orthorhombic Ba3KGe4 (Pmm2) by a learned potential, harmonic, at constant volume, on a structure that the potential relaxed and DFT didn't -> harmonic phonon heat capacity at 298 K calculated with a machine-learned potential 194.4 J/(mol K)